Calculated properties

- 2H delafossite copper aluminum dioxide: DFT-HSE06 maximum directional lattice thermal conductivity κ_lat at T = 300 K (BTE with HSE06 force constants) 78.91 W/m·K
- monoclinic Sr2CaWO6, temperature: 300: DFT-HSE06 maximum directional lattice thermal conductivity κ_lat at T = 300 K (BTE with HSE06 force constants) 2.81 W/m·K, mean phonon thermal conductivity κ_ph at 300 K for isotopically pure material (Boltzmann transport, HSE06) 2.60 W/m·K, four-phonon scattering fraction for heat-carrying phonons at 300 K (BTE, HSE06) 11.2 %, phonon mean free path at which the normalized cumulative κ_L reaches 0.5 (BTE with HSE06, T = 300 K) 26.1 nm, κ_L along a at 300 K (HSE06, BTE) 2.59 W/m·K, BTE-calculated LTC along the b axis at 300 K using HSE06 2.42 W/m·K
- trigonal Ga4Al2O9 (space group P-3c1, trigonal): DFT-HSE06 maximum directional lattice thermal conductivity κ_lat at T = 300 K (BTE with HSE06 force constants) 14.34 W/m·K